Computed values

- Zr3WN6 (Cmc21): r2SCAN ε∞ 8.71, ε_ionic 16.7, index of refraction 2.95, refractive index anisotropy (Δn) 0.197, reflectivity below the band gap 0.244, high-frequency polarizability α∞ 21.5 Å³ per formula unit
- hexagonal Gd3NiAlS7 (P63), evaluated at temperature T = 300 K: r2SCAN third-order anharmonic force in classically sampled thermal configurations as a percent of the harmonic force 17, percentage contribution of four-phonon processes to the scattering of heat-carrying phonons 5, wave-like tunneling share of κL in percent 11